Formula, Symmetry, Functional, Remark, Result, lab value
copper niobate, "C2/m, monoclinic", r2SCAN+U, -, energy above the ground-state hull 48 meV/atom; density 5.26 g/cm3, CuNb2O6 (phase not stated): density 5.6 g/cm³
Fr3Al2As3, "P21/m, monoclinic", r2SCAN+rVV10, -, energy above the ground-state hull 0.0 meV/atom; density 6.00 g/cm3; E_form (SOC) -0.706 eV/atom, -
PaGeO4Cl, "C2/m, monoclinic", DFT (r2SCAN), -, energy above the ground-state hull 40 meV/atom; cohesive energy of the solid 5.95 eV/atom; density 5.92 g/cm3; E_form (SOC) -2.690 eV/atom, -
TlSr2PuBr8, P2/m, r2SCAN+rVV10, -, energy above the ground-state hull 81 meV/atom; cohesive energy of the solid 3.77 eV/atom; density 4.69 g/cm3; E_form (SOC) -1.924 eV/atom, -
C14H10F2N2, "P21/c, monoclinic", r2SCAN+rVV10, -, energy above the ground-state hull 338 meV/atom; cohesive energy of the solid 5.19 eV/atom; density 1.52 g/cm3, -
K4Tb3HoS8, "R-3m, rhombohedral", r2SCAN+rVV10, -, energy above the ground-state hull 0.0 meV/atom; density 4.29 g/cm3, -
Tl3InPu2Te6, C2/m, r2SCAN+rVV10, -, energy above the ground-state hull 54 meV/atom; cohesive energy of the solid 3.48 eV/atom; density 7.92 g/cm3; E_form (SOC) -0.751 eV/atom, -
Y(SeH)Se, "Pmn21, orthorhombic", r2SCAN+rVV10, -, energy above the ground-state hull 37 meV/atom; cohesive energy of the solid 4.38 eV/atom; density 4.27 g/cm3, -
Cu2CoSeO6, "P-1, triclinic", r2SCAN+U, -, energy above the ground-state hull 140 meV/atom; density 5.84 g/cm3, -
platinum dioxide, "R-3m, rhombohedral", r2SCAN+rVV10, -, energy above the ground-state hull 116 meV/atom; cohesive energy of the solid 4.50 eV/atom; density 9.32 g/cm3; E_form (SOC) -0.582 eV/atom, "PtO2 (phase not stated): density 10200 kg/m³, or 10.2 g/cm³ (298 K), formation enthalpy -134 kJ/mol (298 K)"
LiDyRhSb, "F-43m, cubic", DFT (r2SCAN), 4f levels left out, energy above the ground-state hull 25 meV/atom; density 9.10 g/cm3; E_form (SOC) -0.942 eV/atom, -
Li3AgU3Se8, "R-3m, rhombohedral", DFT (r2SCAN), -, energy above the ground-state hull 44 meV/atom; cohesive energy of the solid 4.30 eV/atom; density 6.60 g/cm3; E_form (SOC) -1.353 eV/atom, -
SmCrS3, "Pnma, orthorhombic", DFT (r2SCAN), 4f levels left out, energy above the ground-state hull 0.0 meV/atom; density 5.29 g/cm3; total moment (4f moments not included) 0.00 μB per formula unit, -
PbB2S4, Cccm, DFT (r2SCAN), -, energy above the ground-state hull 17 meV/atom; cohesive energy of the solid 4.41 eV/atom; density 4.37 g/cm3; E_form (SOC) -0.513 eV/atom, -
Rb6I2Cl3, "C2/m, monoclinic", r2SCAN+rVV10, -, energy above the ground-state hull 48 meV/atom; cohesive energy of the solid 2.89 eV/atom; density 2.96 g/cm3; E_form (SOC) -1.814 eV/atom, -
Ca2TeO5, "C2/c, monoclinic", DFT (r2SCAN), -, energy above the ground-state hull 8 meV/atom; cohesive energy of the solid 4.95 eV/atom; density 4.50 g/cm3; E_form (SOC) -2.362 eV/atom, -
C21H48N3NaZn, "P1, triclinic", r2SCAN+rVV10, -, energy above the ground-state hull 105 meV/atom; cohesive energy of the solid 4.08 eV/atom; density 1.17 g/cm3, -
C8H24Cl2CuN4O8, "P-1, triclinic", r2SCAN+rVV10, -, energy above the ground-state hull 528 meV/atom; cohesive energy of the solid 3.76 eV/atom; density 1.84 g/cm3, -
C20H8N2S4, P21/c, r2SCAN+rVV10, -, energy above the ground-state hull 227 meV/atom; cohesive energy of the solid 5.63 eV/atom; density 1.73 g/cm3, -
RaBeCl4, "Pnna, orthorhombic", r2SCAN+rVV10, -, energy above the ground-state hull 0.0 meV/atom; cohesive energy of the solid 4.15 eV/atom; density 3.82 g/cm3; E_form (SOC) -2.343 eV/atom, -
ScAuPb, "F-43m, cubic", DFT (r2SCAN), -, energy above the ground-state hull 0.0 meV/atom; cohesive energy of the solid 4.08 eV/atom; density 10.49 g/cm3; E_form (SOC) -0.682 eV/atom, -
AcMo(PO4)2, "P-3, trigonal", r2SCAN+U, -, energy above the ground-state hull 17 meV/atom; density 5.37 g/cm3; E_form (SOC) -2.865 eV/atom, -
KLiGeCl4, "P21/m, monoclinic", r2SCAN+rVV10, -, energy above the ground-state hull 65 meV/atom; cohesive energy of the solid 3.34 eV/atom; density 2.47 g/cm3, -
Cs2YNpS4, "P2/m, monoclinic", r2SCAN+rVV10, -, energy above the ground-state hull 5 meV/atom; cohesive energy of the solid 4.94 eV/atom; density 5.06 g/cm3; E_form (SOC) -2.025 eV/atom, -